First-principles data

Compound & Symmetry & experiment & Theory & Result \\
\hline
SrV$_{2}$P$_{4}$O$_{14}$ & #2 & - & r2SCAN+U & mass per unit volume 3.44 g/cm³; ΔE vs. competing phases -20 meV per atom \\
Mg$_{2}$BaSb$_{2}$ & #164 & density 4.47 g/cm³ (Al2CaSi2 type, X-ray density) & DFT-PBE & mass per unit volume 4.34 g/cm³; E$_{coh}$ 2.84 eV/atom \\
Ga$_{3}$Ni$_{2}$Li$_{3}$ & #224 & - & DFT-r2SCAN & mass per unit volume 5.81 g/cm³; ΔE vs. competing phases 19 meV per atom; E$_{coh}$ 3.17 eV/atom; electronic density of states at the Fermi level N(E$_{F}$) 0.34 per eV per atom \\
LuPt2 & P63/mmc & - & DFT-PBE & mass per unit volume 16.96 g/cm³; E$_{coh}$ 6.11 eV/atom; electronic density of states at the Fermi level N(E$_{F}$) 0.35 per eV per atom \\
Sn$_{2}$LiN$_{3}$ & #36 & - & DFT-r2SCAN & mass per unit volume 5.62 g/cm³; ΔE vs. competing phases 35 meV per atom; E$_{coh}$ 3.87 eV/atom \\
BiMnK & #129 & - & DFT-PBE & mass per unit volume 5.34 g/cm³; ΔE vs. competing phases 156 meV per atom; E$_{coh}$ 2.53 eV/atom \\
BiSbO$_{3}$ & #14 & - & DFT-r2SCAN & mass per unit volume 7.13 g/cm³; ΔE vs. competing phases 14 meV per atom; E$_{coh}$ 4.03 eV/atom \\
Sr4Fe2Al2O11 & Cmmm & - & r2SCAN+U & mass per unit volume 5.25 g/cm³; ΔE vs. competing phases 45 meV per atom \\
CrTe$_{2}$I & #63 & - & r2SCAN+rVV10 & mass per unit volume 5.68 g/cm³; ΔE vs. competing phases 13 meV per atom; E$_{coh}$ 2.95 eV/atom \\
MgNaH$_{3}$ & #167 & - & DFT-r2SCAN & mass per unit volume 1.51 g/cm³; E$_{coh}$ 2.25 eV/atom \\
Sr$_{2}$SBr$_{2}$ & #164 & - & optB86b-vdW & mass per unit volume 3.78 g/cm³; ΔE vs. competing phases 45 meV per atom \\
K2Li7Au & Amm2 & - & DFT-r2SCAN & mass per unit volume 1.85 g/cm³; ΔE vs. competing phases 54 meV per atom; E$_{coh}$ 1.72 eV/atom; electronic density of states at the Fermi level N(E$_{F}$) 0.41 per eV per atom \\
ScAsTe & #129 & - & r2SCAN+rVV10 & mass per unit volume 6.22 g/cm³; ΔE vs. competing phases 40 meV per atom; E$_{coh}$ 4.38 eV/atom; electronic density of states at the Fermi level N(E$_{F}$) 0.31 per eV per atom \\
Zn$_{6}$PtPd & #123 & - & DFT-r2SCAN & mass per unit volume 10.35 g/cm³; ΔE vs. competing phases 2 meV per atom; E$_{coh}$ 2.73 eV/atom; electronic density of states at the Fermi level N(E$_{F}$) 0.21 per eV per atom \\
ZnNiO2 & R-3m & - & r2SCAN+U & mass per unit volume 6.86 g/cm³; ΔE vs. competing phases 61 meV per atom \\
vacancy-ordered double perovskite PtCs$_{2}$I$_{6}$ & - & - & r2SCAN+rVV10 & mass per unit volume 5.58 g/cm³; ΔE vs. competing phases -77 meV per atom; E$_{coh}$ 2.79 eV/atom \\